DFT results

According to r2SCAN meta-GGA, Na2HgF6 (P-1) has an energy of formation of -1.87 eV per atom.